We ran r²SCAN, quasi-harmonic to first order, at constant pressure, with the electrons' part, if any on orthorhombic ordered Hf<sub>0.125</sub>Zr<sub>0.875</sub> (space group Immm, No. 71) and found that its heat capacity at constant pressure at 300 K (r2SCAN) is 25.0 J/(mol K).
We ran r²SCAN+rVV10, quasi-harmonic to first order, at constant pressure, with the electrons' part, if any on trigonal CaCd<sub>2</sub>As<sub>2</sub> (space group P-3m1, No. 164) and found that its heat capacity at constant pressure at 300 K (r2SCAN) is 122.5 J/(mol K).
When monoclinic Y<sub>4</sub>Ga<sub>2</sub>O<sub>9</sub> (space group P2<sub>1</sub>/c, No. 14) is calculated with r²SCAN, quasi-harmonic to first order, at constant pressure, with the electrons' part, if any, the heat capacity at constant pressure at 300 K (r2SCAN) is 297 J/(mol K).
We ran r²SCAN, quasi-harmonic to first order, at constant pressure, with the electrons' part, if any on ScTi3N4 (space group Cmmm) and found that its heat capacity at constant pressure at 300 K (r2SCAN) is 152.0 J/(mol K).